Computed values

We ran r²SCAN on monoclinic Mn-Co-Pt compound MnCo$_{5}$Pt$_{6}$ in P2/m and found that its energy above the hull (EAH) is 32 meV/atom, its cohesive energy is 5.30 eV per atom, its density of states at the Fermi level is 0.61 per eV per atom, its bare electronic specific heat coefficient γ is 17.3 mJ/(mol K²), its density ρ is 15.38 g/cm3 and its DFT+SOC formation energy is -0.211 eV per atom.